Calculated properties

According to perturbation theory (r2SCAN), ZnAlPSe (Pca2_1, #29) (temperature: 900, bands: hse06, carriers: holes, doping: 19) has an optical dielectric constant (AMSET input) of 6.8.
According to perturbation theory (r2SCAN), CuPt-ordered In0.5Ga0.5P has an optical dielectric constant (AMSET input) of 9.6.
According to perturbation theory (r2SCAN), ordered CdSe0.25S0.75 (Pmn2_1, #31) has an optical dielectric constant (AMSET input) of 5.6.